DFT results

NiAl on InP(110)
functional: DFT-r2SCAN
interface energy E_int: 1.23 J m-2

Mg2MnAl3S8 [R-3m]
functional: DFT-r2SCAN
plasma frequency: 1.14 eV
√⟨v_F²⟩: 2.67 ×10⁵ m/s
product of resistivity and mean free path: 108 ×10⁻¹⁶ Ω m²
ω_p,min: 0.93 eV
max. plasma freq.: 1.48 eV
ρλ product along the best axis: 68.1 ×10⁻¹⁶ Ω m²